La₃AuZn₂ (space group P4/mmm) / GGA-PBEsol / unit-cell volume: 151.9 Å³ / number of atoms in the cell: 6
BaFeBO₄ (space group P6₃) / r2SCAN+U / unit-cell volume: 187.7 Å³ / number of formula units Z: 2